Calculated properties

We ran HSE06+SOC on Fe2P-type Pt₂Ge (P6̄2m) and found that its undoped thermopower at 300 K with ∇T along a is 1 μV K⁻¹, its undoped thermopower at 600 K with ∇T along a is 3 μV K⁻¹, its undoped thermopower at 900 K with ∇T along a is 4 μV K⁻¹, its undoped thermopower at 300 K with ∇T along c is 3 μV K⁻¹, its undoped thermopower at 600 K with ∇T along c is 7 μV K⁻¹ and its undoped thermopower at 900 K with ∇T along c is 12 μV K⁻¹. We ran HSE06+SOC on MgBiTeO₆ (P3̄1c) and found that its undoped thermopower at 300 K with ∇T along a is -2 μV K⁻¹, its undoped thermopower at 600 K with ∇T along a is 2 μV K⁻¹, its undoped thermopower at 900 K with ∇T along a is 8 μV K⁻¹, its undoped thermopower at 300 K with ∇T along c is 14 μV K⁻¹, its undoped thermopower at 600 K with ∇T along c is 10 μV K⁻¹ and its undoped thermopower at 900 K with ∇T along c is 11 μV K⁻¹. When Ag₂Ba₃Te₄ (C2/m) is calculated with HSE06+SOC, the intrinsic Seebeck coefficient at 900 K is -217 μV K⁻¹. When AlSr₂SiP (P2₁/m) is calculated with HSE06+SOC, the S (undoped, highest-σ direction, 600 K) is 296 μV K⁻¹, the S (undoped, highest-σ direction, 900 K) is 186 μV K⁻¹, the undoped Seebeck coefficient along the second-best conducting direction at 600 K is -366 μV K⁻¹, the undoped Seebeck coefficient along the second-best conducting direction at 900 K is -246 μV K⁻¹ and the 600 K undoped thermopower along the axis of third-highest σ is -55 μV K⁻¹. When SrTeSe₂ (Pm) is calculated with HSE06+SOC, the intrinsic Seebeck coefficient at 600 K is -256 μV K⁻¹ and the intrinsic Seebeck coefficient at 900 K is -224 μV K⁻¹. When Ag5AuF6 (C2/m) is calculated with r2SCAN+SOC (remark: The undoped crystal's own electrons and holes change the coefficient by 10 μV/K or more up to 10¹⁸ per cm³ at 600 K and up to 10²⁰ at 900 K, and the second set's often at heavier doping and lower temperature too. Those values, of which some even have their sign reversed, hang on the gap, and on giving electrons and holes the same relaxation time. r2SCAN usually makes a gap too narrow. HSE06 gives these bands a gap of 1.76 eV), the S (undoped, highest-σ direction, 600 K) is -327 μV K⁻¹, the S (undoped, highest-σ direction, 900 K) is -284 μV K⁻¹, the undoped Seebeck coefficient along the second-best conducting direction at 600 K is -212 μV K⁻¹, the undoped Seebeck coefficient along the second-best conducting direction at 900 K is -234 μV K⁻¹, the 600 K undoped thermopower along the axis of third-highest σ is -208 μV K⁻¹ and the 900 K undoped thermopower along the axis of third-highest σ is -198 μV K⁻¹. We ran r2SCAN+SOC on Al₂InSb₃ (Cc) (remark: The undoped crystal's own electrons and holes change the coefficient by 10 μV/K or more up to 10¹⁸ per cm³ at 900 K, and the second set's often at heavier doping and lower temperature too. Those values hang on the gap, and on giving electrons and holes the same relaxation time. r2SCAN usually makes a gap too narrow. HSE06 gives these bands a gap of 1.39 eV) and found that its S (undoped, highest-σ direction, 600 K) is -391 μV K⁻¹, its S (undoped, highest-σ direction, 900 K) is -278 μV K⁻¹, its undoped Seebeck coefficient along the second-best conducting direction at 600 K is -310 μV K⁻¹, its undoped Seebeck coefficient along the second-best conducting direction at 900 K is -210 μV K⁻¹, its 600 K undoped thermopower along the axis of third-highest σ is -156 μV K⁻¹ and its 900 K undoped thermopower along the axis of third-highest σ is -97 μV K⁻¹. We ran r2SCAN+SOC on InS (indium(II) sulfide) (P6₃/mmc) and found that its intrinsic Seebeck coefficient at 900 K is -314 μV K⁻¹. We ran HSE06+SOC on Mo₃WSe₄S₄ (P3m1) and found that its undoped thermopower at 600 K with ∇T along a is -225 μV K⁻¹ and its undoped thermopower at 900 K with ∇T along a is -150 μV K⁻¹. When AuCuS₄ (P2/c) is calculated with r2SCAN+SOC (remark: The undoped crystal's own electrons and holes change the coefficient by 10 μV/K or more up to 10¹⁸ per cm³ at 300 K, up to 10¹⁹ at 600 K and up to 10²⁰ at 900 K, and the second set's often at heavier doping and lower temperature too. Those values, of which some even have their sign reversed, hang on the gap, and on giving electrons and holes the same relaxation time. r2SCAN usually makes a gap too narrow. HSE06 gives these bands a gap of 0.71 eV), the 300 K undoped thermopower along the axis of third-highest σ is 4 μV K⁻¹, the 600 K undoped thermopower along the axis of third-highest σ is 12 μV K⁻¹ and the 900 K undoped thermopower along the axis of third-highest σ is 22 μV K⁻¹. When HoLiGe (P6̄2m) is calculated with r2SCAN+SOC (remark: The undoped crystal's own electrons and holes change the coefficient by 10 μV/K or more up to 10²⁰ per cm³ at 300 K, up to 10²⁰ at 600 K and up to 10²¹ at 900 K, and the second set's often at heavier doping and lower temperature too. Those values, of which some even have their sign reversed, hang on the overlap, and on giving electrons and holes the same relaxation time. r2SCAN can close a real gap. In the DFT code and without spin-orbit coupling, HSE06 gives these bands no gap), the intrinsic Seebeck coefficient at 300 K is -37 μV K⁻¹, the intrinsic Seebeck coefficient at 600 K is -33 μV K⁻¹ and the intrinsic Seebeck coefficient at 900 K is -26 μV K⁻¹. When Be₂CaAs₂ (P3̄m1) is calculated with r2SCAN+SOC (remark: The undoped crystal's own electrons and holes change the coefficient by 10 μV/K or more up to 10¹⁸ per cm³ at 900 K, and the second set's often at heavier doping and lower temperature too. Those values hang on the gap, and on giving electrons and holes the same relaxation time. r2SCAN usually makes a gap too narrow. HSE06 gives these bands a gap of 1.14 eV), the undoped thermopower at 600 K with ∇T along a is -99 μV K⁻¹, the undoped thermopower at 900 K with ∇T along a is -112 μV K⁻¹, the undoped thermopower at 600 K with ∇T along c is 670 μV K⁻¹ and the undoped thermopower at 900 K with ∇T along c is 489 μV K⁻¹. When InSiP₃ (Pnma) is calculated with r2SCAN+SOC (remark: The undoped crystal's own electrons and holes change the coefficient by 10 μV/K or more up to 10¹⁸ per cm³ at 300 K, up to 10¹⁹ at 600 K and up to 10²⁰ at 900 K, and the second set's often at heavier doping and lower temperature too. Those values, of which some even have their sign reversed, hang on the gap, and on giving electrons and holes the same relaxation time. r2SCAN usually makes a gap too narrow. HSE06 gives these bands a gap of 0.50 eV), the undoped thermopower at 300 K with ∇T along a is -250 μV K⁻¹, the undoped thermopower at 600 K with ∇T along a is -149 μV K⁻¹, the undoped thermopower at 900 K with ∇T along a is -106 μV K⁻¹, the intrinsic b-axis thermopower at 300 K is -210 μV K⁻¹, the intrinsic b-axis thermopower at 600 K is -169 μV K⁻¹ and the intrinsic b-axis thermopower at 900 K is -162 μV K⁻¹. We ran r2SCAN+SOC on In4SnS8 (R3m) (remark: The undoped crystal's own electrons and holes change the coefficient by 10 μV/K or more up to 10¹⁸ per cm³ at 600 K and up to 10¹⁹ at 900 K, and the second set's often at heavier doping and lower temperature too. Those values, of which some even have their sign reversed, hang on the gap, and on giving electrons and holes the same relaxation time. r2SCAN usually makes a gap too narrow. HSE06 gives these bands a gap of 1.26 eV) and found that its intrinsic Seebeck coefficient at 600 K is -515 μV K⁻¹ and its intrinsic Seebeck coefficient at 900 K is -338 μV K⁻¹. We ran HSE06+SOC on Cu₂YLaO₂Te₂ (P4mm) and found that its undoped thermopower at 900 K with ∇T along a is 590 μV K⁻¹ and its undoped thermopower at 900 K with ∇T along c is -877 μV K⁻¹. We ran HSE06+SOC on BaNaP (P6̄2m) and found that its undoped thermopower at 900 K with ∇T along a is -451 μV K⁻¹ and its undoped thermopower at 900 K with ∇T along c is -303 μV K⁻¹. We ran r2SCAN+SOC on AlPt₅P (P4/mmm) (remark: The undoped crystal's own electrons and holes change the coefficient by 10 μV/K or more up to 10²⁰ per cm³ at 300 K, up to 10²¹ at 600 K and up to 10²¹ at 900 K, and the second set's often at heavier doping and lower temperature too. Those values, of which some even have their sign reversed, hang on the overlap, and on giving electrons and holes the same relaxation time. r2SCAN can close a real gap. HSE06 gives these bands no gap) and found that its intrinsic Seebeck coefficient at 300 K is -2 μV K⁻¹, its intrinsic Seebeck coefficient at 600 K is -2 μV K⁻¹ and its intrinsic Seebeck coefficient at 900 K is -4 μV K⁻¹. We ran HSE06+SOC on BiSbTe3 (P21/m) and found that its S (undoped, highest-σ direction, 300 K) is -198 μV K⁻¹, its S (undoped, highest-σ direction, 600 K) is -80 μV K⁻¹, its S (undoped, highest-σ direction, 900 K) is -54 μV K⁻¹, its undoped Seebeck coefficient along the second-best conducting direction at 300 K is -52 μV K⁻¹, its undoped Seebeck coefficient along the second-best conducting direction at 600 K is -79 μV K⁻¹ and its undoped Seebeck coefficient along the second-best conducting direction at 900 K is -83 μV K⁻¹. When TaAg₃Te₂Se₂ (Cmm2) is calculated with r2SCAN+SOC, the undoped thermopower at 900 K with ∇T along a is 440 μV K⁻¹, the intrinsic b-axis thermopower at 900 K is 468 μV K⁻¹ and the undoped thermopower at 900 K with ∇T along c is 398 μV K⁻¹. We ran r2SCAN+SOC on In₃Sc₂YSe₆ (C2/m) (remark: The undoped crystal's own electrons and holes change the coefficient by 10 μV/K or more up to 10¹⁸ per cm³ at 600 K and up to 10¹⁹ at 900 K, and the second set's often at heavier doping and lower temperature too. Those values hang on the gap, and on giving electrons and holes the same relaxation time. r2SCAN usually makes a gap too narrow) and found that its S (undoped, highest-σ direction, 300 K) is 764 μV K⁻¹, its S (undoped, highest-σ direction, 600 K) is 402 μV K⁻¹, its S (undoped, highest-σ direction, 900 K) is 283 μV K⁻¹, its undoped Seebeck coefficient along the second-best conducting direction at 300 K is 102 μV K⁻¹, its undoped Seebeck coefficient along the second-best conducting direction at 600 K is 49 μV K⁻¹ and its undoped Seebeck coefficient along the second-best conducting direction at 900 K is 44 μV K⁻¹. When Al₄CdAs₄Se (R3m) is calculated with r2SCAN+SOC, the intrinsic Seebeck coefficient at 900 K is -515 μV K⁻¹. We ran r2SCAN+SOC on BiInNi₂Zr₂ (I4̄2d) (remark: The undoped crystal's own electrons and holes change the coefficient by 10 μV/K or more up to 10¹⁹ per cm³ at 600 K and up to 10²⁰ at 900 K, and the second set's often at heavier doping and lower temperature too. Those values, of which some even have their sign reversed, hang on the gap, and on giving electrons and holes the same relaxation time. HSE06 gives these bands a gap of 0.50 eV) and found that its undoped thermopower at 300 K with ∇T along a is -230 μV K⁻¹, its undoped thermopower at 600 K with ∇T along a is -141 μV K⁻¹, its undoped thermopower at 900 K with ∇T along a is -137 μV K⁻¹, its undoped thermopower at 300 K with ∇T along c is -346 μV K⁻¹, its undoped thermopower at 600 K with ∇T along c is -241 μV K⁻¹ and its undoped thermopower at 900 K with ∇T along c is -213 μV K⁻¹. We ran r2SCAN+SOC on Y2Se3 (Fddd) and found that its intrinsic Seebeck coefficient at 900 K is -353 μV K⁻¹. When SrAs3 (C2/m) is calculated with r2SCAN+SOC (remark: The undoped crystal's own electrons and holes change the coefficient by 10 μV/K or more up to 10²⁰ per cm³ at 300 K, up to 10²⁰ at 600 K and up to 10²⁰ at 900 K, and the second set's often at heavier doping and lower temperature too. Those values, of which some even have their sign reversed, hang on the overlap, and on giving electrons and holes the same relaxation time. r2SCAN can close a real gap), the S (undoped, highest-σ direction, 300 K) is 30 μV K⁻¹, the S (undoped, highest-σ direction, 600 K) is 30 μV K⁻¹, the S (undoped, highest-σ direction, 900 K) is 22 μV K⁻¹, the undoped Seebeck coefficient along the second-best conducting direction at 300 K is -12 μV K⁻¹, the undoped Seebeck coefficient along the second-best conducting direction at 600 K is -29 μV K⁻¹ and the undoped Seebeck coefficient along the second-best conducting direction at 900 K is -43 μV K⁻¹. When Cr₂PtO₈ (C2/m) is calculated with r2SCAN+SOC (remark: The undoped crystal's own electrons and holes change the coefficient by 10 μV/K or more up to 10¹⁹ per cm³ at 900 K, and the second set's often at heavier doping and lower temperature too. Those values, of which some even have their sign reversed, hang on the gap, and on giving electrons and holes the same relaxation time. r2SCAN usually makes a gap too narrow. HSE06 gives these bands a gap of 2.12 eV), the intrinsic Seebeck coefficient at 600 K is -286 μV K⁻¹ and the intrinsic Seebeck coefficient at 900 K is -207 μV K⁻¹. We ran r2SCAN+SOC on Cd₂HgTe₃ (Cmc2₁) (remark: The undoped crystal's own electrons and holes change the coefficient by 10 μV/K or more up to 10¹⁸ per cm³ at 600 K and up to 10¹⁹ at 900 K, and the second set's often at heavier doping and lower temperature too. Those values, of which some even have their sign reversed, hang on the gap, and on giving electrons and holes the same relaxation time. r2SCAN usually makes a gap too narrow. HSE06 gives these bands a gap of 0.76 eV) and found that its intrinsic Seebeck coefficient at 300 K is -611 μV K⁻¹, its intrinsic Seebeck coefficient at 600 K is -312 μV K⁻¹ and its intrinsic Seebeck coefficient at 900 K is -209 μV K⁻¹. We ran r2SCAN+SOC on Hg3CdSe4 (Pmn21) (remark: The undoped crystal's own electrons and holes change the coefficient by 10 μV/K or more up to 10¹⁹ per cm³ at 300 K, up to 10²⁰ at 600 K and up to 10²⁰ at 900 K, and the second set's often at heavier doping and lower temperature too. Those values, of which some even have their sign reversed, hang on the gap, and on giving electrons and holes the same relaxation time. r2SCAN can close a real gap. HSE06 gives these bands a gap of 0.21 eV) and found that its undoped thermopower at 300 K with ∇T along c is -91 μV K⁻¹, its undoped thermopower at 600 K with ∇T along c is -83 μV K⁻¹ and its undoped thermopower at 900 K with ∇T along c is -78 μV K⁻¹. We ran r2SCAN+SOC on Y3InC (Pm-3m) (remark: The undoped crystal's own electrons and holes change the coefficient by 10 μV/K or more up to 10²⁰ per cm³ at 300 K, up to 10²⁰ at 600 K and up to 10²¹ at 900 K, and the second set's often at heavier doping and lower temperature too. Those values, of which some even have their sign reversed, hang on the overlap, and on giving electrons and holes the same relaxation time. r2SCAN can close a real gap. HSE06 gives these bands no gap) and found that its intrinsic Seebeck coefficient at 300 K is -41 μV K⁻¹, its intrinsic Seebeck coefficient at 600 K is -30 μV K⁻¹ and its intrinsic Seebeck coefficient at 900 K is -22 μV K⁻¹. We ran HSE06+SOC on CdAuSb (F4̄3m) and found that its intrinsic Seebeck coefficient at 300 K is 4 μV K⁻¹, its intrinsic Seebeck coefficient at 600 K is 6 μV K⁻¹ and its intrinsic Seebeck coefficient at 900 K is 7 μV K⁻¹. When CuBe2GaTe4 (I-42m) is calculated with r2SCAN+SOC (remark: The undoped crystal's own electrons and holes change the coefficient by 10 μV/K or more up to 10¹⁸ per cm³ at 900 K, and the second set's often at heavier doping and lower temperature too. Those values hang on the gap, and on giving electrons and holes the same relaxation time. r2SCAN usually makes a gap too narrow. HSE06 gives these bands a gap of 1.37 eV), the intrinsic Seebeck coefficient at 600 K is -44 μV K⁻¹ and the intrinsic Seebeck coefficient at 900 K is -16 μV K⁻¹. When Bi₂SeS₂ (Immm) is calculated with r2SCAN+SOC (remark: The undoped crystal's own electrons and holes change the coefficient by 10 μV/K or more up to 10¹⁹ per cm³ at 600 K and up to 10²⁰ at 900 K, and the second set's often at heavier doping and lower temperature too. Those values, of which some even have their sign reversed, hang on the gap, and on giving electrons and holes the same relaxation time. r2SCAN usually makes a gap too narrow. HSE06 gives these bands a gap of 0.41 eV), the undoped thermopower at 300 K with ∇T along a is -265 μV K⁻¹, the undoped thermopower at 600 K with ∇T along a is -264 μV K⁻¹, the undoped thermopower at 900 K with ∇T along a is -217 μV K⁻¹, the intrinsic b-axis thermopower at 300 K is 86 μV K⁻¹, the intrinsic b-axis thermopower at 600 K is 74 μV K⁻¹ and the intrinsic b-axis thermopower at 900 K is 41 μV K⁻¹. We ran HSE06+SOC on AuSb₂S₂ (P2₁/m) and found that its 300 K undoped thermopower along the axis of third-highest σ is 5 μV K⁻¹, its 600 K undoped thermopower along the axis of third-highest σ is 8 μV K⁻¹ and its 900 K undoped thermopower along the axis of third-highest σ is 10 μV K⁻¹.